Computed values

MACE-MPA-0 (machine-learned potential) gives AlB2-type titanium diboride (space group P6/mmm) a conventional cell volume (3 atoms) of 25.64 Å³. DFT (PBE) gives the Ru-Cu-Al compound RuCuAl2 (space group P4/mmm) a conventional cell volume (Z = 1) of 54.06 Å³. r2SCAN meta-GGA gives calcium metatantalate (CaTa2O6) (space group P-31m) a conventional cell volume (9 atoms) of 119.5 Å³. DFT (PBEsol) gives Cd2ZnS3 (cadmium zinc sulfide) (space group Imm2) a conventional cell volume (12 atoms) of 273.5 Å³ and a volume per atom of 22.79 Å³. EAM (force field) gives Pt2Al (space group P63/mmc) (remark: doubtful: it relaxed to a cell whose proportions differ from the given one's by over 8%) a conventional cell volume of 92.70 Å³ and a number of atoms in the cell of 6. r2SCAN meta-GGA gives rhombohedral neodymium aluminium borate a conventional cell volume (hexagonal axes, 60 atoms) of 551.4 Å³. HSE06 hybrid DFT predicts that orthorhombic magnesium tin nitride has a conventional cell volume (Z = 4) of 221.3 Å³. MACE-MPA-0 (machine-learned potential) predicts that Al3AsGa2P4 (space group R3m) has a conventional cell volume (hexagonal axes, 30 atoms) of 639.2 Å³. DFT-LDA predicts that tetrachlorostannane (SnCl4) (space group P2/c) has a conventional cell volume of 247.3 Å³ and a number of formula units Z of 2. DFT-LDA predicts that C5NbSi3Ti (space group P3m1) has a conventional cell volume (Z = 1) of 114.0 Å³. r2SCAN meta-GGA gives Mg6SeTe7Zn2 (space group Imm2) a conventional cell volume of 826.8 Å³, a number of formula units Z of 2 and a volume per atom of 25.84 Å³. PET-OMAD-S+D3(BJ) (machine-learned potential) predicts that ScInS3 (scandium indium sulfide) (space group Cmc21) has a conventional cell volume (20 atoms) of 434.6 Å³. SevenNet-l3i5 (machine-learned potential) gives the Ag-Ga compound AgGa (space group P-6m2) a conventional cell volume (Z = 1) of 35.44 Å³ and a volume per atom of 17.72 Å³. DFT (PBEsol) gives Ba2TlInSb2 (space group Cm) a conventional cell volume (24 atoms) of 881.5 Å³. r2SCAN meta-GGA predicts that HfZrNbN3 (hafnium zirconium niobium nitride) (space group P-6m2) has a conventional cell volume of 136.9 Å³ and a number of atoms in the cell of 12. r2SCAN meta-GGA gives palmierite-type Ba3Nb2O8 (space group R-3m) a conventional cell volume (hexagonal axes, Z = 3) of 680.2 Å³. r2SCAN+rVV10 gives BaSrAu (space group C2/m) a conventional cell volume of 452.6 Å³, a number of atoms in the cell of 12 and a volume per atom of 37.72 Å³. DFT (PBEsol) predicts that InGaS2 (indium gallium sulfide) (space group C2/c) has a conventional cell volume of 372.3 Å³, a number of formula units Z of 4 and a volume per atom of 23.27 Å³. r2SCAN meta-GGA gives the Ba-Zn-In compound BaZn2In2 (space group P4/nmm) a conventional cell volume of 255.0 Å³ and a number of atoms in the cell of 10. r2SCAN meta-GGA predicts that BaAgPO4 (space group I-4) has a conventional cell volume (14 atoms) of 262.5 Å³. rVV10 predicts that Br2Cl4TiY (space group P1) has a conventional cell volume of 227.1 Å³, a number of atoms in the cell of 8 and a volume per atom of 28.38 Å³. r2SCAN+D3(BJ)-ATM gives PtS8Se2Sn4 (space group Cm) a conventional cell volume (30 atoms) of 700.1 Å³ and a volume per atom of 23.34 Å³. DFT (PBEsol) predicts that strontium titanium trioxide (SrTiO3) (space group P4mm) has a conventional cell volume (5 atoms) of 59.21 Å³. HSE06 hybrid DFT predicts that the Re-Ir compound ReIr3 (space group P63/mmc) has a conventional cell volume (8 atoms) of 112.3 Å³ and a volume per atom of 14.03 Å³. DFT (PBEsol) gives scheelite-type rubidium pertechnetate (space group I41/a) a conventional cell volume of 443.8 Å³, a number of atoms in the cell of 24 and a volume per atom of 18.49 Å³. r2SCAN+rVV10 predicts that GeInTe3 (space group P-31m) has a conventional cell volume (Z = 2) of 320.7 Å³. r2SCAN meta-GGA predicts that CaCl2CsH (space group P4/mmm) has a conventional cell volume (Z = 1) of 137.3 Å³. r2SCAN meta-GGA predicts that Sr3Pd4P4 (strontium palladium phosphide) (space group Immm) has a conventional cell volume of 437.1 Å³, a number of atoms in the cell of 22 and a volume per atom of 19.87 Å³. DFT (PBE) predicts that ScGaAl2O6 (scandium gallium aluminum oxide) (space group R3) has a conventional cell volume (hexagonal axes) of 296.1 Å³ and a number of atoms in the cell of 30. r2SCAN meta-GGA gives the La-Pt-In compound La5PtIn2 (space group Pbam) a conventional cell volume (16 atoms) of 521.0 Å³ and a volume per atom of 32.56 Å³. r2SCAN meta-GGA gives MgGaIrO5 (magnesium gallium iridium oxide) (space group P-1) a conventional cell volume of 170.1 Å³, a number of formula units Z of 2 and a volume per atom of 10.63 Å³. DFT (PBEsol) gives CaRhPtSi2 (calcium rhodium platinum silicide) (space group I-4m2) a conventional cell volume of 165.4 Å³ and a number of atoms in the cell of 10.